1. tetragonal AlSc (P4/mmm, #123): r2SCAN meta-GGA conventional cell volume (Z = 1) 38.72 Å³
2. zinc-blende GeC (F-43m): DFT-LDA unit-cell volume (Z = 4) 92.91 Å³
3. monoclinic Mo2O11P2 (Pc, #7): r2SCAN+U volume of the unit cell 411.3 Å³, number of atoms in the cell 30
4. SnSb3 (Pmm2): GGA-PBEsol volume of the conventional unit cell 113.8 Å³, number of formula units Z 1
5. tetragonal SnCdLi2Te4 (I-4, #82): r2SCAN meta-GGA unit cell volume 534.2 Å³, number of formula units Z 2
6. B1 zinc(II) oxide: SevenNet-l3i5+D3(BJ) (machine-learned potential) unit cell volume (8 atoms) 79.67 Å³
7. argyrodite Li6PS5Cl: DFT-LDA cell volume (Z = 4) 1010 Å³, volume per atom 19.43 Å³
8. tetragonal ordered InAs0.4Sb0.6 (I-4m2, #119): PET-OMAD-S (machine-learned potential) cell volume V (20 atoms) 639.7 Å³